Task: estimate the DFT-HSE06 result for Ti2NiZn5 [I4/mmm] (-0.5% biaxial strain in the (110) plane).
Answer: density of states within about 0.2 eV of the Fermi energy 0.480 states/eV per atom, E(ε) − E(0) 0.252 meV/atom and average in-plane stress (tensile positive) -0.580 GPa

Q: What does HSE06 with spin–orbit coupling give for p-type conduction in orthorhombic calcium chloride [#58]?
A: The Seebeck coefficient at 300 K and a carrier concentration of 1e+18 cm⁻³ is 676 μV K⁻¹, the Seebeck coefficient at 300 K and a carrier concentration of 1e+19 cm⁻³ is 480 μV K⁻¹, the Seebeck coefficient at 300 K and a carrier concentration of 1e+20 cm⁻³ is 299 μV K⁻¹ and the Seebeck coefficient at 300 K and a carrier concentration of 1e+21 cm⁻³ is 163 μV K⁻¹.